- CrB-type TaB: optB88-vdW softest optical mode frequency at q = 0 (negative if unstable) 158.9 cm⁻¹
- InCuNiSc (space group F-43m): r²SCAN reflectance trough wavelength 420 nm, dip reflectivity R_dip 34 %
- Zr4Si2CN (space group P-3m1), (0001)-plane biaxial strain: -2.25%: r²SCAN atomic volume 15 A^3/atom
- Sn3Ca3Sr4N2(001) surface (space group Cmmm), top layer Sr2Sn3, then Sr2Ca3N2 and, on the other side, top layer Sr2Ca3N2, then Sr2Sn3: r²SCAN mean surface energy γ 0.82 J/m2, directionally averaged mean tensile surface stress f 0.5 N/m
- Al2CrZr6 (space group P-62m): r2SCAN+SOC m_orb(Cr) for M ∥ [210] -0.032 Bohr magnetons, Cr orbital moment for magnetization along the b axis -0.033 Bohr magnetons
- TiHfN2O (space group I4mm), (110)-plane biaxial strain: -1.6%: GGA-PBEsol calculated smallest valence-to-conduction band gap at the same k-point 1.121 eV
- ScNi4Pt (space group F-43m): r²SCAN L* 81, color coordinate a* 1, CIELAB b* 3, CIELAB chroma 3
- NaSiB3 (space group Pnma), temperature: 300, bands: hse06, carriers: electrons, doping: 19: r2SCAN's bands fitted to HSE06's (without spin-orbit coupling) HSE06 band gap of the band structure used 0.74 eV
- PbCuCmSe3 (space group Cmcm): r2SCAN+rVV10 average electron effective mass 0.71 m_0
- AlSr2BaO4F (space group I4/mcm), Ba-site K: r2SCAN with HSE06 band edges (remark: further charges may be stable) full width at half maximum of the emission band at 300 K for electron capture at charge 0 0.69 eV
- InP (space group F-43m), Si migration by the interstitial mechanism, zinc-blende, charge +2: r²SCAN migration barrier in all three dimensions 1.26 eV
- Am3PbI8 (space group P3m1): r2SCAN+rVV10 atomic volume 42 A^3/atom